DFT results

| formula | space group | theory | film's extinction coefficient k at 365 nm | film's refractive index n at 365 nm |
|---|---|---|---|---|
| spinel Co3Se4 | Fd-3m | r2SCAN+rVV10 with the gap of HSE06, with independent particles | 1.88 | 3.12 |